Simulation summary

Crystal; Symmetry; Functional; Unit-cell volume (hexagonal axes) [Å³]; Number of formula units Z
Li7PaO6; R3; r2SCAN+rVV10; 430.1; 3